First-principles data

crystal & symmetry & method & remark & result \\
\hline
Ag$_2$SbTe$_5$ & P-1 & r2SCAN+rVV10 & - & energy above hull 93 meV/atom; cohesive energy 2.69 eV/atom; states at Fermi level 0.31 per eV per atom; unenhanced Sommerfeld coefficient 5.84 mJ/(mol K²); density 7.01 g/cm³; formation energy with spin-orbit coupling 0.027 eV/atom \\
RhMn$_2$Si & F-43m & r2SCAN & - & energy above hull 111 meV/atom; cohesive energy 4.59 eV/atom; states at Fermi level 0.75 per eV per atom; unenhanced Sommerfeld coefficient 7.08 mJ/(mol K²); density 7.60 g/cm³ \\
InNaSi$_2$O$_6$ & C2/c & r2SCAN & - & vibrational entropy (50 K) 9 J/(mol K); vibrational entropy (100 K) 39 J/(mol K); vibrational entropy (200 K) 107 J/(mol K); vibrational entropy (298 K) 167 J/(mol K); vibrational entropy (600 K) 304 J/(mol K); vibrational entropy (1000 K) 422 J/(mol K) \\
RuMnHf$_2$ & P4/mmm & r2SCAN & - & energy above hull 79 meV/atom; cohesive energy 5.99 eV/atom; states at Fermi level 0.69 per eV per atom; unenhanced Sommerfeld coefficient 6.56 mJ/(mol K²); density 12.46 g/cm³; formation energy with spin-orbit coupling -0.435 eV/atom \\
ZnY$_4$S$_2$ & Cmcm & r2SCAN, harmonic, at constant volume & - & harmonic heat capacity at 298 K by r2SCAN 163.8 J/(mol K) \\
Mg3Cr3O8 & R-3m & r2SCAN+U & - & energy above hull 19 meV/atom; states at Fermi level 0.12 per eV per atom; unenhanced Sommerfeld coefficient 4.1 mJ/(mol K²); density 4.09 g/cm³ \\
CrTaSe4 & P2/m & r2SCAN+rVV10 & - & energy above hull 0.0 meV/atom; cohesive energy 4.66 eV/atom; states at Fermi level 0.14 per eV per atom; unenhanced Sommerfeld coefficient 1.92 mJ/(mol K²); density 6.71 g/cm³; formation energy with spin-orbit coupling -0.846 eV/atom \\
Y7AuSe5 & Cmcm & r2SCAN+rVV10 & - & energy above hull 14 meV/atom; cohesive energy 5.41 eV/atom; states at Fermi level 0.53 per eV per atom; unenhanced Sommerfeld coefficient 16.4 mJ/(mol K²); density 6.27 g/cm³; formation energy with spin-orbit coupling -1.739 eV/atom \\
In$_2$Ag$_2$TiZr & P-4m2 & PBEsol+DMFT & - & electronic heat capacity coefficient γ 0.534 mJ/(mol K²) \\
amorphous Si83Zr12La5 oxide & - & r2SCAN+rVV10 & a learned potential made the glass & vibrational entropy at 300 K 1.85 k_B per atom; zero-point energy 97.9 meV/atom \\
Ti4FePd3 & P4/mmm & r2SCAN & - & energy above hull 14 meV/atom; cohesive energy 4.92 eV/atom; states at Fermi level 0.77 per eV per atom; unenhanced Sommerfeld coefficient 14.56 mJ/(mol K²); density 7.86 g/cm³ \\
Sn$_2$PtCa$_2$ & C2/m & r2SCAN & - & energy above hull 8 meV/atom; cohesive energy 4.17 eV/atom; states at Fermi level 0.35 per eV per atom; unenhanced Sommerfeld coefficient 4.05 mJ/(mol K²); density 6.66 g/cm³; formation energy with spin-orbit coupling -0.881 eV/atom \\